r²SCAN gives WPt4 (I4/m) a bulk modulus B0 of 297 GPa.
r²SCAN+rVV10 gives Sb2 Sc1 Zr1 (R-3m) a bulk modulus B0 of 85 GPa.
MACE-MPA-0 (machine-learned potential) predicts that HfPtGa2 (Cmcm) has a bulk modulus B0 of 160 GPa.
r²SCAN predicts that Bi1 O6 Rh3 (Cmmm) has a bulk modulus B0 of 214 GPa.